Computed values

According to PET-OMat-S (machine-learned potential), Pb3STe2 in C2/m has a cell volume (12 atoms) of 389.3 Å³.

At the r2SCAN+U level, triclinic V5Cr3O16 in P1 shows a volume of the conventional unit cell of 239.5 Å³, a number of formula units Z of 1 and a volume per atom of 9.980 Å³.

According to GGA-PBEsol, Hf6MnZn5 in Immm has a unit cell volume (Z = 2) of 407.0 Å³ and a volume per atom of 16.96 Å³.

According to r2SCAN+rVV10, monoclinic In(OH)3 (indium(III) hydroxide) in Cm has a volume of the unit cell of 271.3 Å³ and a number of formula units Z of 4.

According to PET-OMat-S+D3(BJ) (machine-learned potential), MgSnO2 in I4mm has a unit cell volume (8 atoms) of 135.9 Å³.

According to r²SCAN, tetragonal TiSrC in P4/nmm has a cell volume of 472.0 Å³, a number of atoms in the cell of 18 and a volume per atom of 26.22 Å³.

At the SevenNet-l3i5 (machine-learned potential) level, trigonal Cu2SrAs2 in P-3m1 shows a conventional cell volume of 106.4 Å³, a number of formula units Z of 1 and a volume per atom of 21.27 Å³.

According to MACE-MPA-0 (machine-learned potential), Cu3In in Pm-3m has a unit-cell volume (4 atoms) of 57.64 Å³.